formula; space group; case; method; remark; result
W₅CoRu₅Pt; Imm2; in the Nb₅CoRu₅Pt lattice; r2SCAN meta-GGA; -; "mean nearest-neighbour distance 2.590 angstrom; first-shell ⟨d⟩ at the W site 2.758 angstrom"
MgCd2Zn2Se5; R3m; (11-20) surface, 8.3 Å film; HSE06 hybrid DFT; -; "mean nearest-neighbour distance 2.494 angstrom; z_max − z_min of the slab's atomic positions 7.008 angstrom; shortest nearest-neighbor distance 2.395 angstrom"
scheelite ErAsO₄; -; in the GdAsO₄ lattice; DFT (PBEsol); -; "mean nearest-neighbour distance 1.824 angstrom; average Er-site bond length (8 nearest neighbors) 2.380 angstrom"
ordered HgS₀.₂Te₀.₈; Imm2; +3% biaxial strain parallel to (010), zero out-of-plane strain; r2SCAN meta-GGA; -; "mean nearest-neighbour distance 2.780 angstrom; shortest center-to-vertex distance in the Hg coordination polyhedron 2.621 angstrom; longest Hg–neighbour distance in the first coordination sphere 2.919 angstrom"
Sn₅Te₆(110) slab; C2/m; 12.4-Å-thick slab; r2SCAN meta-GGA; -; "mean nearest-neighbour distance 2.968 angstrom; z_max − z_min of the slab's atomic positions 11.31 angstrom; shortest nearest-neighbor distance 2.928 angstrom"
Ru₂Al₃(101) slab; I4/mmm; 6.0-Å-thick slab; r2SCAN meta-GGA; -; "mean nearest-neighbour distance 2.489 angstrom; z_max − z_min of the slab's atomic positions 5.008 angstrom; shortest nearest-neighbor distance 2.421 angstrom"
Ba2PN3; Cmcm; (110) surface, 5.5 Å film; r2SCAN meta-GGA; -; "mean nearest-neighbour distance 1.975 angstrom; z_max − z_min of the slab's atomic positions 4.551 angstrom; shortest nearest-neighbor distance 1.590 angstrom"
Cs2CrF6; Fm-3m; (110) surface, 9.4 Å film; r2SCAN meta-GGA; doubtful: the cells may differ in a second way, such as a distortion that only some of them made, so their differences needn't come from the stated change; "mean nearest-neighbour distance 2.103 angstrom; shortest nearest-neighbor distance 1.810 angstrom"
CrMoRu₆; P6̄m2; +3% strain along [112̄0], no Poisson relaxation; r2SCAN meta-GGA; -; "mean nearest-neighbour distance 2.644 angstrom; shortest center-to-vertex distance in the Mo coordination polyhedron 2.657 angstrom; longest Mo–neighbour distance in the first coordination sphere 2.789 angstrom"
Mn3BiI3; Pm; on the lattice of Zn3BiI3; DFT (PBEsol); -; "mean nearest-neighbour distance 2.702 angstrom; average Mn-site bond length (4 nearest neighbors) 2.730 angstrom"
Ge2ZnO3; P21/m; on the lattice of Sn2ZnO3; r2SCAN+rVV10; -; "mean nearest-neighbour distance 2.001 angstrom; average Ge-site bond length (4 nearest neighbors) 2.107 angstrom"
Al₂TeSSe; Cc; in the Ga₂TeSSe lattice; r2SCAN meta-GGA; -; "mean nearest-neighbour distance 2.375 angstrom; average Al-site bond length (4 nearest neighbors) 2.450 angstrom"
TaW₆(101̄0) slab; R3̄; 10.3-Å-thick slab; r2SCAN meta-GGA; -; "mean nearest-neighbour distance 2.666 angstrom; z_max − z_min of the slab's atomic positions 9.434 angstrom; shortest nearest-neighbor distance 2.526 angstrom"
RhMn₃Te₈; R3̄m; nanosheet, 2 ML; r2SCAN+rVV10; -; "mean nearest-neighbour distance 2.668 angstrom; z_max − z_min of the atomic positions 9.498 angstrom; mean spacing of neighbouring layers 6.375 angstrom"
WIr₅Al₄(101) slab; P4/mmm; 11.4-Å-thick slab; r2SCAN meta-GGA; -; "mean nearest-neighbour distance 2.523 angstrom; z_max − z_min of the slab's atomic positions 11.11 angstrom; shortest nearest-neighbor distance 2.438 angstrom"
Föppl-structure LiO; -; +2% biaxial strain parallel to (112̄0), zero out-of-plane strain; r2SCAN meta-GGA; -; "mean nearest-neighbour distance 1.794 angstrom; shortest center-to-vertex distance in the O coordination polyhedron 1.532 angstrom; longest O–neighbour distance in the first coordination sphere 1.532 angstrom"
ordered PbSnSe₀.₅Te₁.₅(010) slab; C2/m; 4.4-Å-thick slab; r2SCAN meta-GGA; -; "mean nearest-neighbour distance 2.907 angstrom; z_max − z_min of the slab's atomic positions 2.408 angstrom; shortest nearest-neighbor distance 2.746 angstrom"
Hg₃SnSe₂Te₂; P4/mmm; in the Pb₃SnSe₂Te₂ lattice; r2SCAN meta-GGA; -; "mean nearest-neighbour distance 3.082 angstrom; average Hg-site bond length (6 nearest neighbors) 3.191 angstrom"
MgHg₅SeTe₅; P3m1; -2.25% strain along [11̄00], no Poisson relaxation; r2SCAN meta-GGA; -; "mean nearest-neighbour distance 2.774 angstrom; shortest center-to-vertex distance in the Mg coordination polyhedron 2.662 angstrom; longest Mg–neighbour distance in the first coordination sphere 2.796 angstrom"
NiTeSe; P3m1; in the PdTeSe lattice; r2SCAN meta-GGA; -; "mean nearest-neighbour distance 2.550 angstrom; average Ni-site bond length (6 nearest neighbors) 2.563 angstrom"
NaTiHfTe₄; Cm; in the NaCrHfTe₄ lattice; r2SCAN meta-GGA; -; "mean nearest-neighbour distance 2.894 angstrom; average Ti-site bond length (6 nearest neighbors) 2.850 angstrom"
PbBr₃; C2/m; sheared by +1.12% between the [100] and [010] axes; r2SCAN+rVV10; -; "mean nearest-neighbour distance 2.862 angstrom; shortest center-to-vertex distance in the Pb coordination polyhedron 2.980 angstrom; longest Pb–neighbour distance in the first coordination sphere 3.211 angstrom"
Rb2NaNF6; Fm-3m; on the lattice of Cs2NaNF6; HSE06 hybrid DFT; -; "mean nearest-neighbour distance 2.139 angstrom; average Rb-site bond length (12 nearest neighbors) 3.065 angstrom"
CaMg₂S₃(010) slab; Immm; 13.5-Å-thick slab; HSE06 hybrid DFT; -; "mean nearest-neighbour distance 2.612 angstrom; z_max − z_min of the slab's atomic positions 11.00 angstrom; shortest nearest-neighbor distance 2.550 angstrom"
InGa₂Al₃Sb₆; P3m1; +2% biaxial strain parallel to (112̄0), zero out-of-plane strain; r2SCAN meta-GGA; -; "mean nearest-neighbour distance 2.715 angstrom; shortest center-to-vertex distance in the Ga coordination polyhedron 2.702 angstrom; longest Ga–neighbour distance in the first coordination sphere 2.733 angstrom"
hexagonal close-packed Ni(101̄1) slab; -; 5.6-Å-thick slab; DFT (PBEsol); -; "mean nearest-neighbour distance 2.409 angstrom; z_max − z_min of the slab's atomic positions 3.944 angstrom; shortest nearest-neighbor distance 2.399 angstrom"
BaSrZrTaO₆; P4/nmm; sheared by +2.25% between the [001] and [110] axes; r2SCAN meta-GGA; -; "mean nearest-neighbour distance 2.188 angstrom; longest Ba–neighbour distance in the first coordination sphere 2.979 angstrom"
TiMoCo₆; P6̄m2; -3% biaxial strain parallel to (0001), zero out-of-plane strain; r2SCAN meta-GGA; -; "mean nearest-neighbour distance 2.377 angstrom; shortest center-to-vertex distance in the Mo coordination polyhedron 2.444 angstrom; longest Mo–neighbour distance in the first coordination sphere 2.497 angstrom"
ScPd₅Ag₂; -; slab cut parallel to the (100) plane, t_film ≈ 8 Å, surface ∥ parent {110}_tet, Zn replacing the outermost Ag; DFT (PBEsol); -; "mean nearest-neighbour distance 2.685 angstrom; z_max − z_min of the atomic positions 5.890 angstrom; distance from a substituent to the closest unsubstituted atom of the slab 2.678 angstrom"
HgP₂; P6₃/mmc; +3% biaxial strain parallel to (0001), zero out-of-plane strain; HSE06+D3; -; "mean nearest-neighbour distance 2.627 angstrom; shortest center-to-vertex distance in the Hg coordination polyhedron 3.345 angstrom; longest Hg–neighbour distance in the first coordination sphere 3.671 angstrom"
Sr₃BiS₄(100) slab; I4/mmm; 6.0-Å-thick slab; r2SCAN meta-GGA; -; "mean nearest-neighbour distance 2.874 angstrom; z_max − z_min of the slab's atomic positions 3.166 angstrom; shortest nearest-neighbor distance 2.811 angstrom"